DFT results

Formula & Symmetry & Theory & Result \\
\hline
Ho2Mn2O7 & P21 & r²SCAN+U & formation enthalpy -2.9 eV/atom \\
Na5CoF8 & Cmmm & r²SCAN+U & average net Bader charge per Na atom 0.90 e; average net Bader charge per Co atom 1.97 e; average net Bader charge per F atom -0.81 e \\